Simulation summary

Formula; Symmetry; Theory; Remark; Result
tetragonal Li2MgSnSe4; I-4; r2SCAN+rVV10; -; net magnetic moment 0.00 μB per formula unit
Ni6Au6Ga3Al; P-6m2; PBE; -; magnetic moment 0.00 μB/formula unit
triclinic MoFe2Co2; P-1; SOGGA; another spin order may be lower; magnetic moment per formula unit 7.44 μB
tetragonal LiSrCuO2; P4_122; r2SCAN; -; magnetic moment per formula unit 0.00 μB
tetragonal Sc4Zr; I4/m; r2SCAN; -; total spin moment 0.11 μB/formula unit
Al2GeO5; Pnnm; HSE06; -; magnetic moment per formula unit 0.00 μB
Ni5Co6; C2/m; r2SCAN; another spin order may be lower; net magnetic moment 14.37 μB per formula unit
triclinic K2Sr14Ge3Te9; P1; r2SCAN+rVV10; -; net moment 0.00 μB/formula unit
monoclinic AuAs2; C2/c; r2SCAN; -; magnetic moment 0.00 μB per formula unit
monoclinic LaCuTeSe; P2_1/c; r2SCAN+rVV10; -; total magnetic moment 0.00 μB per formula unit
orthorhombic Fe6ZnAl; Amm2; r2SCAN; -; total spin moment 15.4 μB/formula unit
rhombohedral La2Pt6Si; R-3m; r2SCAN; -; net moment 0.00 μB/formula unit
ScHfN; Cmmm; r2SCAN; -; total spin moment 0.00 μB/formula unit
orthorhombic ZrVO3; Pnma; r2SCAN+U; -; magnetic moment per formula unit 0.00 μB
TaWN2; P63/mmc; r2SCAN; -; total spin moment per formula unit 0.00 μB
NaMgNdHg; F-43m; r2SCAN; not the ground state; magnetic moment 4.51 μB/formula unit